[r²SCAN+rVV10 shifted to the HSE06 gap] monoclinic Ca1 I4 In2 (#12): refractive index at long wavelengths = 2.34, electronic permittivity = 5.48, refractive index at 589 nm = 2.54, birefringence at long wavelengths = 0.162, birefringence at 589 nm = 0.290, Abbe number = 7.9
[r²SCAN+U shifted to the HSE06 gap] orthorhombic In2 O3 Ti1 (#62): refractive index at long wavelengths = 2.71, electronic permittivity = 7.36, refractive index at 589 nm = 3.34, birefringence at long wavelengths = 0.237, birefringence at 589 nm = 0.481, onset of direct absorption at 1 per μm = 1.82 eV
[r²SCAN+rVV10 shifted to the HSE06 gap] orthorhombic Ca1 Cl4 Na1 Tl1 (#74): refractive index at long wavelengths = 1.75, electronic permittivity = 3.05, refractive index at 589 nm = 1.78, birefringence at long wavelengths = 0.017, birefringence at 589 nm = 0.020, Abbe number = 30
[r²SCAN+rVV10 shifted to the HSE06 gap] CaHgUBr6 (P-31c): refractive index at long wavelengths = 1.85, electronic permittivity = 3.41, refractive index at 589 nm = 1.93, birefringence at long wavelengths = 0.016, birefringence at 589 nm = 0.008, onset of direct absorption at 1 per μm = 1.90 eV